At the MS0 level, Zn2NF (space group I41/amd) shows an E_form of -0.70 eV/atom.

According to r2SCAN+rVV10, LiPb2SbTe4 (space group No. 10) has an abs(CQ) for Sb of 66.4 MHz and a highest-frequency Sb NQR line of 19.8 MHz.

At the HSE level, InSiTe3 (space group No. 162) shows a calculated smallest valence-to-conduction band separation at the same k-point of 1.26 eV, a calculated E_gap with SO coupling of 0.81 eV and a calculated SOC-corrected minimum direct gap of 1.19 eV.

According to GGA-PBEsol, Cu3Sc3SiSe8 (space group P-4) (-2.4% biaxial strain in the (001) plane) has a lowest optical phonon frequency at Γ (imaginary shown as negative) of 13.12 1/cm.

At the r²SCAN level, Li6NI2F (space group Pmmn) shows an energy above the hull (EAH) of 78 meV/atom, a cohesive energy per atom of 3.07 eV/atom, a mass per unit volume of 3.11 g cm⁻³ and a formation energy per atom including spin-orbit coupling of -1.303 eV/atom.

At the r2SCAN+rVV10 with HSE06 band edges level, a tetragonal HfO2(001)/hexagonal BN(0001) junction shows a valence band offset ΔEv (positive if lower in BN) of -2.25 eV and a conduction band offset ΔEc (positive if lower in BN) of -1.47 eV.

At the r2SCAN with HSE06's shift level, amorphous Si50Al33Y17 oxide (remark: a learned potential made the glass) shows a calculated Tauc optical gap of 6.45 eV and a refractive index n at λ = 633 nm of 1.618.

According to HSE, Cr2PdNi3P3 (space group Amm2) has a magnetic moment of 0.60 μ_B/atom.

At the r²SCAN level, TaRhIrAl (space group No. 47) shows an E_form of -0.67 eV/atom.

At the SOGGA level, PbZnS2 (space group P4/mmm) (on the lattice of PbZnSe2) shows an electronic DOS in a window of about ±0.2 eV centered on the Fermi energy of 0.207 states/eV per atom and an average band velocity magnitude at EF of 6.747 10⁵ m/s.

According to rVV10, GaBr2I (space group No. 2) (external pressure of 2 GPa) has a lowest optical phonon frequency at Γ (imaginary shown as negative) of 37.65 1/cm.

According to r2SCAN+rVV10 shifted to the HSE06 gap, BaSrNCl (space group No. 166) has a calculated excess of the optical onset over the energy gap of 0.14 eV, a direct absorption edge (α = 10 μm⁻¹) of 3.22 eV, an optical absorption coefficient for vertical transitions at a wavelength of 589 nm of 0.00 per μm and a theoretical maximum power conversion efficiency of a 0.5 μm thick solar cell from direct absorption of 12.0 %.

According to GGA-PBEsol, Ba2PtCu (space group Amm2) (remark: without LO-TO splitting) has a highest phonon wavenumber at q = 0 (without LO–TO splitting) of 149 1/cm.

At the HSE06 + spin-orbit coupling level, Sn4GeSe5 (space group No. 79) shows a ratio of electrical conductivity to relaxation time at room temperature without doping of 0.0071 ×10¹⁸ per Ω m s, a ratio of electrical conductivity to relaxation time at 600 K without doping of 0.46 ×10¹⁸ per Ω m s and a ratio of electrical conductivity to relaxation time at 900 K without doping of 2.4 ×10¹⁸ per Ω m s.

According to r²SCAN, La6RuPdPt2 (space group R3) has a DOS at EF of 0.78 per eV per atom.

At the HSE level, TiFeO4 (space group No. 119) shows an electronic DOS in a window of about ±0.4 eV centered on the Fermi energy of 0.086 states/eV per atom, a near-EF spin polarization of 100 % and a max. atomic spin moment ms of 3.679 μB.